We ran DFT (r2SCAN) on monoclinic AsSc5Se5 in C2/m and found that its imaginary part of the interband dielectric function at 0.5 eV is 7.1, its imaginary part of the interband dielectric function at 0.75 eV is 11, its imaginary part of the interband dielectric function at 1 eV is 5.6, its imaginary part of the interband dielectric function at 1.25 eV is 2.6, its imaginary part of the interband dielectric function at 1.5 eV is 1.6 and its imaginary part of the interband dielectric function at 2 eV is 2.3. When hexagonal Sc2AlB6 (scandium aluminum boride) in P6/mmm is calculated with DFT (r2SCAN), the 3d-projected electron count per Sc site in the occupied bands is 1.9, the Sc 3d-band center vs. E_F (occupied states) is -3.15 eV, the 3p-projected electron count per Al site in the occupied bands is 1.4, the Al 3p-band center vs. E_F (occupied states) is -6.69 eV, the 2p-projected electron count per B site in the occupied bands is 2.6 and the B 2p-band center vs. E_F (occupied states) is -4.42 eV.